Calculated properties

sodium metathioantimonite (R$\bar{3}$m) by optB86b-vdW => cell volume V (hexagonal axes, Z = 3) 272.8 Å³
BaAgSb (P4/nmm) by r2SCAN+rVV10 => volume of the conventional unit cell 184.9 Å³, number of formula units Z 2, volume per atom 30.82 Å³
PaMnSi (Pnma) by r²SCAN => volume of the unit cell 216.6 Å³, number of formula units Z 4
Ca$_2$Bi$_2$O$_7$ (C2/m) by r2SCAN+D3(BJ) => cell volume (22 atoms) 378.7 Å³
Sr$_2$MgSb$_2$ (Cmc2$_1$) by PET-MAD-S 1.6 (machine-learned potential) => conventional cell volume (Z = 4) 682.2 Å³
Zr$_3$NiPt$_2$ (Cmcm) by r²SCAN => volume of the conventional unit cell (24 atoms) 439.7 Å³, volume per atom 18.32 Å³
CaRhTeO$_6$ (P312) by r2SCAN+rVV10 => cell volume V (9 atoms) 115.0 Å³
CoAg8 (I4/mmm) by BEEF-vdW => cell volume (Z = 2) 322.2 Å³
Au$_9$Ag$_2$CuIn$_3$ (P3m1) by MACE-MPA-0 (machine-learned potential) => unit cell volume (Z = 1) 315.3 Å³
lead metastannate (R3c) by PBEsol (remark: doubtful) => unit cell volume (hexagonal axes, Z = 6) 406.9 Å³
ordered ZnS$_{0.5}$Te$_{0.5}$ (R3m) by Stillinger-Weber (force field) => cell volume V (hexagonal axes, 12 atoms) 291.4 Å³, volume per atom 24.28 Å³
ordered PbZr$_{0.5}$Ti$_{0.5}$O$_3$ (Fm$\bar{3}$m) by SevenNet-l3i5 (machine-learned potential) => unit-cell volume 545.5 Å³, number of atoms in the cell 40, volume per atom 13.64 Å³